Compound	Space group	Method	Result
AgIn2AsTe2	No. 119	Boltzmann equation in r2SCAN+rVV10	wave-like tunneling fraction of the lattice thermal conductivity at room temperature from the Boltzmann transport equation with r2SCAN 4.24 %; r2SCAN Boltzmann-transport lattice thermal conductivity anisotropy (highest/lowest direction) at room temperature 1.82; lattice contribution to the thermal conductivity along the least conducting axis at room temperature, calculated by solving the BTE with the r²SCAN functional 1.26 W/m-K; mean relative spectral width of the phonon modes at room temperature from Boltzmann transport theory at the r²SCAN level 4.79 %; r2SCAN BTE lattice thermal conductivity at room temperature, averaged over x, y and z 1.96 W/m-K; average lattice thermal conductivity at room temperature for a grain size of 20 nm (r2SCAN+rVV10) 0.930 W/m-K
CdZn2O3	No. 9	Boltzmann equation in r2SCAN	wave-like tunneling fraction of the lattice thermal conductivity at room temperature from the Boltzmann transport equation with r2SCAN 2.11 %; r2SCAN Boltzmann-transport lattice thermal conductivity anisotropy (highest/lowest direction) at room temperature 1.20; lattice contribution to the thermal conductivity along the least conducting axis at room temperature, calculated by solving the BTE with the r²SCAN functional 9.17 W/m-K; mean relative spectral width of the phonon modes at room temperature from Boltzmann transport theory at the r²SCAN level 1.04 %; r2SCAN BTE lattice thermal conductivity at room temperature, averaged over x, y and z 10.16 W/m-K